Crystal & Space group & Theory & Number of electrons in occupied 4s states per Ga atom & Occupied Ga 4s band center relative to the Fermi level [eV] & Number of electrons in occupied 4p states per Ga atom & Occupied Ga 4p band center relative to the Fermi level [eV] \\
\hline
AgIn$_{2}$Ga & Amm2 & r²SCAN & 1.2 & -6.22 & 2.2 & -3.55 \\